| Formula | Symmetry | Theory | Remark | Result |
|---|---|---|---|---|
| ZrRhCo4 | F-43m | HSE06 | - | unit cell volume 323.2 Å³; number of atoms in the cell 24; volume per atom 13.47 Å³ |
| In2NSb | R3m | PBE | - | unit cell volume (hexagonal axes) 298.1 Å³; number of atoms in the cell 12 |
| CsCl-type LaHg | - | PBEsol | doubtful | cell volume V 56.95 Å³; number of atoms in the cell 2; volume per atom 28.47 Å³ |
| BaZn2Al2 | P4/mmm | LDA | - | unit cell volume (5 atoms) 103.8 Å³; volume per atom 20.75 Å³ |
| rock-salt CdO | - | r²SCAN | - | cell volume V (Z = 4) 104.2 Å³ |
| TiVO4 | Pmc21 | HSE06 | - | cell volume (Z = 2) 132.4 Å³ |
| TlNi4S4 | Cmmm | PBE | - | cell volume V 368.6 Å³; number of formula units Z 2; volume per atom 20.48 Å³ |
| double perovskite Ba2FeMoO6 | Fm-3m | SevenNet-0 (machine-learned potential) | - | cell volume V (40 atoms) 562.1 Å³; volume per atom 14.05 Å³ |
| IrNb15N16 | Fmm2 | r²SCAN | - | unit cell volume (128 atoms) 1371 Å³; volume per atom 10.71 Å³ |
| Cu2SnTe3 | Imm2 | r²SCAN | - | conventional cell volume 344.5 Å³; number of atoms in the cell 12 |
| BaCdGa3 | I-4m2 | vdW-DF2 | - | conventional cell volume (10 atoms) 283.8 Å³ |
| PbF2 | P31m | HSE06 | - | unit cell volume (9 atoms) 145.1 Å³; volume per atom 16.12 Å³ |
| La2Ga2TeSe3 | Pm | PBEsol | - | conventional cell volume 198.9 Å³; number of formula units Z 1 |
| Al5InNP3As2 | Pm | PET-OMAD-S (machine-learned potential) | - | volume of the conventional unit cell (12 atoms) 240.4 Å³; volume per atom 20.04 Å³ |
| BaMgAu2Zn | C2 | r²SCAN | - | volume of the unit cell (30 atoms) 717.9 Å³ |
| HfPd4In3 | R-3m | PBEsol | - | cell volume (hexagonal axes, Z = 3) 413.0 Å³ |
| MgSn2ZnO4 | Imm2 | vdW-DF-cx | - | volume of the unit cell 270.3 Å³; number of formula units Z 2 |
| InGaN2 | Pmc21 | r²SCAN | - | unit-cell volume 106.7 Å³; number of formula units Z 2 |
| In4Sb3P | P-43m | PBE+D3 | - | unit cell volume 267.3 Å³; number of formula units Z 1 |
| LiGaS2 | P3m1 | SevenNet-l3i5 (machine-learned potential) | - | conventional cell volume (12 atoms) 265.4 Å³ |
| TlPO4 | I41/amd | r2SCAN+rVV10 | - | cell volume 284.6 Å³; number of formula units Z 4 |
| Ti2NbAl5 | Pmm2 | r²SCAN | - | cell volume (8 atoms) 127.5 Å³ |
| PtSi2As4 | P-1 | r2SCAN+rVV10 | - | cell volume V (42 atoms) 907.2 Å³ |
| Ta4Mo5 | I4/mmm | PBEsol | - | conventional cell volume (Z = 2) 292.5 Å³ |